First-principles data

BaNiAs [Pnma] by r2SCAN+rVV10 → states at the Fermi level 0.80 per eV per atom
La4Ge5Si2 [P2/m] by r2SCAN → states at the Fermi level 0.40 per eV per atom